Computed values

crystal & symmetry & theory & remark & result \\
\hline
CsBeAsO4 & Pna21 & r²SCAN & - & stiffness coefficient c44 46.5 GPa; stiffness coefficient c55 24.6 GPa; stiffness coefficient c66 42.3 GPa \\
C8H5NO2 & P-1 & r2SCAN+rVV10 & - & stiffness coefficient c11 19.1 GPa; stiffness coefficient c12 9.3 GPa; stiffness coefficient c13 13.0 GPa; stiffness coefficient c22 32.4 GPa; stiffness coefficient c23 16.6 GPa; stiffness coefficient c33 33.5 GPa \\
enargite-type Cu3PS4 & - & r²SCAN & - & stiffness coefficient c44 33.9 GPa; stiffness coefficient c55 35.5 GPa; stiffness coefficient c66 36.0 GPa \\
rankinite (Ca3O7Si2) & - & r²SCAN & - & stiffness coefficient c11 171 GPa; stiffness coefficient c12 64.7 GPa; stiffness coefficient c13 68.5 GPa; stiffness coefficient c22 153 GPa; stiffness coefficient c23 59.7 GPa; stiffness coefficient c33 133 GPa \\
UPdGe (uranium palladium germanide) & Pnma & r²SCAN & - & stiffness coefficient c44 50.5 GPa; stiffness coefficient c55 56.7 GPa; stiffness coefficient c66 37.2 GPa \\
CuGa2Te4 (copper gallium telluride) & P-42m & r2SCAN+rVV10 & - & stiffness coefficient c11 56.3 GPa; stiffness coefficient c12 37.4 GPa; stiffness coefficient c13 31.5 GPa; stiffness coefficient c33 58.0 GPa; stiffness coefficient c44 25.0 GPa; stiffness coefficient c66 18.2 GPa \\
BaCrO8P2 & C2/m & r2SCAN+U & - & stiffness coefficient c44 44.7 GPa; stiffness coefficient c55 44.6 GPa; stiffness coefficient c66 43.8 GPa; stiffness coefficient c15 -21.6 GPa; stiffness coefficient c25 -14.4 GPa; stiffness coefficient c35 -13.5 GPa \\
GeS2SiY4 & I-4m2 & r²SCAN & - & stiffness coefficient c11 192 GPa; stiffness coefficient c12 25.4 GPa; stiffness coefficient c13 24.2 GPa; stiffness coefficient c33 178 GPa; stiffness coefficient c44 40.2 GPa; stiffness coefficient c66 45.9 GPa \\
Ca-Pt-Ga compound Ca2PtGa6 & P-3m1 & r²SCAN & - & stiffness coefficient c11 109 GPa; stiffness coefficient c12 50.8 GPa; stiffness coefficient c13 60.0 GPa; stiffness coefficient c33 121 GPa; stiffness coefficient c44 30.3 GPa; stiffness coefficient c14 -2.4 GPa \\
BaYPuO6 (barium yttrium plutonium oxide) & P-31c & r²SCAN & - & stiffness coefficient c11 161 GPa; stiffness coefficient c12 93.5 GPa; stiffness coefficient c13 46.7 GPa; stiffness coefficient c33 64.6 GPa; stiffness coefficient c44 31.7 GPa; stiffness coefficient c15 11.4 GPa \\
NbW2Si6 (niobium tungsten silicide) & C222 & r²SCAN & - & stiffness coefficient c44 159 GPa; stiffness coefficient c55 164 GPa; stiffness coefficient c66 171 GPa \\
Ag5VO4F2 & Amm2 & r²SCAN & elastically unstable & stiffness coefficient c44 15.5 GPa; stiffness coefficient c55 6.3 GPa; stiffness coefficient c66 -10.7 GPa \\